BaSr2(AsO4)2 [R-3m], electron transport | r²SCAN + spin-orbit coupling | Seebeck coefficient S at T = 300 K and doping concentration 1e+18 cm⁻³: -383 uV/K | Seebeck coefficient S at T = 300 K and doping concentration 1e+19 cm⁻³: -194 uV/K | Seebeck coefficient S at T = 300 K and doping concentration 1e+20 cm⁻³: -59 uV/K
nickel palladium silicide Ni2Pd2Si [Cmmm], 1 + 1 superlattice | LAK | spectral reflectance at 589 nm: 57.23 % | 589 nm refractive index: 2.582 | imaginary refractive index (589 nm): 3.364 | 193 nm refractive index: 1.274 | imaginary refractive index (193 nm): 1.711